Calculated properties

Calculations on Cu₅SnGe (P4/mmm, #123) with DFT-r2SCAN yield a plasma frequency of 7.53 eV, a rms Fermi velocity of 10.6 ×10⁵ m/s, a resistivity times mean free path of 9.45 ×10⁻¹⁶ Ω m², a lowest plasma frequency of 6.38 eV, a highest plasma frequency of 8.05 eV and a resistivity times mean free path along best axis of 8.32 ×10⁻¹⁶ Ω m².